First-principles data

LiBe₄H₅(BH₄)₄ [P4/nmm] by r2SCAN → formation energy -0.17 eV/atom
I4̄2d AgAlS₂ (103) with a Fm3̄m Co (100) overlayer by r²SCAN+rVV10 with HSE06 band edges (remark: this method failed a lab check: a barrier's change between two metals on one substrate) → electron barrier 1.56 eV, hole barrier 1.63 eV
Ba₃SrMg₂Te₂O₁₂ [R3m] by r2SCAN → powder d 0.18 pm/V, largest d with pump and harmonic polarised alike 0.26 pm/V, Miller ratio 0.009 pm/V
Y₂Ti₂O₅Se₂ [I4/mmm], electrons by HSE06+SOC → Seebeck coefficient at 900 K (doping 1e+18 per cm³) -634 μV/K, Seebeck coefficient at 900 K (doping 1e+19 per cm³) -464 μV/K, Seebeck coefficient at 900 K (doping 1e+20 per cm³) -266 μV/K, Seebeck coefficient at 900 K (doping 1e+21 per cm³) -84 μV/K
Al₂NP [R3m], at 5 GPa by r²SCAN0 → calculated smallest direct gap 1.287 eV
Y₄CTe₂S [P2/m] by r2SCAN → electrons per atom (filled shells, Y 4d) 2.0, electrons per atom (filled shells, C 2p) 3.4, band centre from the Fermi level (filled shells, C 2p) -2.25 eV, electrons per atom (filled shells, Te 5s) 1.6, band centre from the Fermi level (filled shells, Te 5s) -12.06 eV, electrons per atom (filled shells, Te 5p) 4.6
KYP4O12 [C2/c] by r2SCAN → gap slope with pressure 129 meV/GPa, calculated gap slope with log volume -4.73 eV, calculated least direct gap slope with log volume -4.54 eV, hydrostatic bulk modulus 36.8 GPa
Pmmn Cu₃Ge (001) on a Pnma ZrPtGe (101) substrate by r²SCAN+rVV10 → work of separation 2.74 J/m², shortest distance across 2.48 Å, contact potential 0.05 eV
Ba2MnNpS6 [C2/m] by r2SCAN → band centre from the valence band top (filled shells, Np 5f) -1.40 eV, electrons per atom (filled shells, S 3p) 4.8, band centre from the valence band top (filled shells, S 3p) -2.29 eV
PdSbO₄ [Cmmm] by HSE06 → sizes of the largest moments within atomic spheres (Pd) 0.65 μB
Na₃HgBiO [Cmcm] by r2SCAN → density 6.20 g/cm³, energy above competing phases 98 meV/atom, cohesive energy 2.22 eV/atom, states at Fermi level 0.13 per eV per atom
Hf₃Mn₂Ru [Cmmm] by r2SCAN → elastic constant (C44) 70.4 GPa, elastic constant (C55) 74.4 GPa, elastic constant (C66) 73.4 GPa
L12 Ni₃Pt [Pm3̄m], dilute Ag solute by r2SCAN (remark: it replaces Pt; with a chemical potential of -0.36 eV for the replaced atom) → heat of solution from its element 0.83 eV
C14H22Cd2N6O12 [P-1] by r²SCAN+rVV10 → nearest neighbours (O–H) 0.98 Å, nearest neighbours (C–H) 1.08 Å, nearest neighbours (O–N) 1.25 Å, nearest neighbours (C–O) 1.26 Å, nearest neighbours (C–N) 1.33 Å, nearest neighbours (Cd–N) 2.23 Å
TiO₂-GeO₂-Al₂O₃ glass (37.2 mol% GeO₂ and 9.3 mol% Al₂O₃, balance TiO₂) by r²SCAN+rVV10 (remark: a learned potential made the glass) → mean Born charge (Al) 3.11 e, mean Born charge (Ge) 3.80 e, mean Born charge (O) -2.15 e, mean Born charge (Ti) 4.68 e
cesium hexafluorozirconate [P3̄m1], point defect Fᵢ by r²SCAN with HSE06 band edges → unpaired electrons (charge +1) 0.00, unpaired electrons (charge 0) 1, unpaired electrons (charge -1) 0.00
TiO2 [P42/mnm], Cu migration by the interstitial mechanism, rutile, charge +1 by HSE06 → migration barrier (along [0 0 1]) 0.08 eV
Ag₂CaI₄ [C2/m] by PET-OMAD-S (machine-learned potential) → formation energy -0.90 eV/atom
(V₀.₆₂₅In₀.₃₇₅)₂O₃ [C2/c], random alloy by HSE06 → calculated band gap 2.52 eV
Gd2Ni8P [Amm2] by r2SCAN → shear modulus 67 GPa, Young's modulus 175 GPa
Nb4AsP3 [Pmm2], -3% biaxial strain in the (001) plane by MS-PBEl → volume 15.7 Å³/atom
Pt3Si [Pnma], neutral Pt vacancy, site 8d at 0.18 0.05 0.69, Pt-rich by r2SCAN → unrelaxed formation energy 1.12 eV, change of net moment 0.0 μB
LiInPb₂O₆ [P3̄1m] by r2SCAN → density 8.043 g/cm³, mean distance to the nearest neighbour 2.112 Å, lattice constant a 5.462 Å, lattice constant c 5.052 Å, mean distance from the In site to its 6 nearest neighbours 2.208 Å
Sr₃PbO₄ [Pm3̄m] by HSE06 → formation energy -2.30 eV/atom
CaPbSe₂ [P4/mmm] by r2SCAN (remark: doubtful) → mean electronic relative permittivity 10.69, long-wavelength refractive index (mean over directions) 3.269
TaRu3 [Pm-3m] by G0W0@r²SCAN → lifetime of electrons at 2 eV by G0W0 8.5 fs, inelastic mean free path of electrons at 2 eV by G0W0 3.2 nm, inelastic mean free path of electrons at 5 eV by G0W0 1.4 nm, lifetime of holes at 2 eV by G0W0 3.8 fs, inelastic mean free path of holes at 2 eV by G0W0 1.7 nm
KSrSb [P4/nmm] by HSE06 → volume 44.4 Å³/atom
KYIn2I6 [R3], neutral I vacancy (4-fold site), 30-atom cell by WC → net spin moment of the cell 1 μB, largest spin moment on one atom 0.366 μB
indium substituted for aluminum or gallium at the interface between Al₀.₂₅Ga₀.₇₅As and the GaAs(001) substrate, 1.56×10¹⁴ per cm² by r2SCAN → energy relative to the main interface site (in place of Ga, in the interior of GaAs) 0.03 eV, energy relative to the main interface site (in place of Ga, in the seventh atomic layer of GaAs) 0.03 eV, energy relative to the main interface site (in place of Ga, in the third atomic layer of GaAs) 0.03 eV, energy relative to the main interface site (in place of Ga, in the first atomic layer of GaAs) 0.02 eV, energy relative to the main interface site (in place of Al, in the second atomic layer of Al0.25Ga0.75As) 0.03 eV, energy relative to the main interface site (in place of Ga, in the second atomic layer of Al0.25Ga0.75As) 0.00 eV
WO(AsO₄) [C2/c] by r²SCAN+U shifted to the HSE06 gap → refractive index at long wavelengths 2.17, electronic permittivity 4.70, refractive index at 589 nm 2.21, birefringence at long wavelengths 0.258, birefringence at 589 nm 0.333, onset of direct absorption at 1 per μm 1.42 eV
junction between AlGaSb (Al fraction 0.3125) and In₀.₂₅Al₀.₇₅As₀.₃₁₂₅Sb₀.₆₈₇₅, (001) orientation, at the in-plane lattice constant of GaSb by HSE06+SOC → electron barrier from the first layer into the second 0.100 eV, hole barrier from the first layer into the second 0.336 eV, calculated first layer's gap 0.984 eV, calculated second layer's gap 1.419 eV
WPt₅ [Cmmm] by r2SCAN → absorption of a small sphere in water (400 to 700 nm) 7.9 μm²/μm³, absorption of a small sphere in water (700 to 1350 nm) 2.9 μm²/μm³